Within r2SCAN, CoPd12Sn3 [P4/mmm] is found to have an enthalpy of formation of -0.36 eV atom⁻¹.
Within MACE-MPA-0 (machine-learned potential), RbLiZnTeS [C2221] is found to have a polycrystalline shear wave velocity of 1.422 km/s and an elastic-constant Debye temperature T_D of 157.5 K.
Be3 Mn1 Se4 [No. 121] was studied in HSE06, where its calculated E_gap equals 3.13 eV.
La4 Ni1 S4 Sr1(010) [No. 63] (slab: large) was studied in RPBE, where its RPBE ΔE_ads(*O) equals 0.56 eV.
Within HSE06, N3 Sr2 W1 [No. 2] is found to have an optical dielectric constant of 5.42, an optical refractive index of 2.33, a birefringence of 0.255, a sub-bandgap reflectance of 0.159 and an electronic polarizability α_e of 14.7 Å³ per formula unit.
FeMnNi3 [Imm2] was studied in PBEsol, where its density of electronic states g(E) within roughly 0.4 eV on either side of the Fermi level equals 1.260 states/eV per atom, its spin polarisation of the electronic states near the Fermi level equals 1.34 % and its highest spin magnetic moment among all atomic sites equals 2.632 μ_B.
The (010) face of high-pressure clinoenstatite (magnesium metasilicate) (outermost layer MgO₂, subsurface MgSi₂O₂, from the bulk band edges) was studied in HSE06, where its surface ionization potential equals 8.21 eV.
Within HSE06, Ce1 Ga2 Gd1 I2 [No. 156] is found to have a calculated E_gap of 0.05 eV.
Al4 In1 Rh1 Y1 [No. 123] was studied in r2SCAN, where its In 5p PDOS per atom integrated over occupied states equals 2.2, its indium 5p band centre (filled states only, Fermi level at zero) equals -3.23 eV, its Al 3p PDOS per atom integrated over occupied states equals 2.0 and its aluminum 3p band centre (filled states only, Fermi level at zero) equals -3.58 eV.
Cu6 Ta1 V1 Zn4 [No. 139] was studied in HISS (remark: doubtful), where its excess enthalpy over a mechanical mixture of P4/mmm TaCu₃Zn₂ and P4/mmm VCu₃Zn₂ equals -18.95 meV atom⁻¹.
Within r2SCAN, the point defect v_Cu⁰ in Cu1 Hf2 Na1 Se5 [No. 63] (in the copper-rich limit) is found to have a defect formation energy of 0.80 eV.
Within r2SCAN+rVV10, Br3 Sr1 Tl1 [No. 11] is found to have a DOS effective mass m_d* of the conduction band of 0.62 m₀, an effective density of states for electrons at T = 300 K of 1.2e+19 per cm³, an energy separation to the next conduction band of 0.66 eV, a m_h of 2.1 m₀, a valence-band density-of-states effective mass of 4.9 m₀ and a VB effective density of states at 300 K of 2.7e+20 per cm³.
Ni1 P4 Ru3 [No. 6] was studied in r2SCAN, where its orbital-resolved DOS at E_F for Ni 3d (eV⁻¹ per Ni atom) equals 0.29, its orbital-resolved DOS at E_F for Ru 4d (eV⁻¹ per Ru atom) equals 0.38 and its orbital-resolved DOS at E_F for P 3p (eV⁻¹ per P atom) equals 0.14.
Br2 Cl1 In1 Mg1 [No. 123] (under uniaxial strain of +2% in the [110] direction) was studied in LDA, where its min. optical phonon freq. at Γ (imag. as negative) equals -38.73 cm⁻¹.
TbNi3CuB [P6/mmm] was studied in r2SCAN, where its volume equals 12.4 Å³ per atom.
As1 Cl6 Fr2 Rb1 [No. 225] was studied in r2SCAN+rVV10, where its centroid of the occupied Cl 3p PDOS (E_VBM = 0) equals -1.92 eV.